Simulation summary

compound, symmetry, system, theory, remark, substitutional energy [eV]
Nb3Al2C, P4_132, "O_C, 1 in 4", optB88-vdW, doubtful: it includes the strain energy of another functional's geometry, -2.94
Y4Rh3Pd, P4/mmm, "Ni_Rh (site 3 of 3), 1 in 12", r2SCAN, -, 1.19
BaCo2S3, Cmcm, "N substituting for S (4-fold site), 1 in 12", r2SCAN+rVV10, doubtful: it includes the strain energy of another functional's geometry, 1.47
MgTa2O6, P4_2/mnm, "Ge_Ta, 1 in 8", LDA, doubtful: it includes the strain energy of another functional's geometry, 6.35
AgSe2NbO7, Cmcm, "S_Se, 1 in 8", r2SCAN+D3(BJ), -, -0.98
CaMgAl, P-62m, "Cd_Al (next to 6 Ca and 3 Mg), 1 in 9", PET-OMat-S (machine-learned potential), -, -0.36
Ca3AuSn3Ge2, P31m, "Sc_Ca, 1 in 9", AM05, doubtful: it includes the strain energy of another functional's geometry, 0.47
Mn3Sn2Se2, R-3m, "Ge_Sn (12-fold site), 1 in 8", MACE-MPA-0 (machine-learned potential), -, 0.45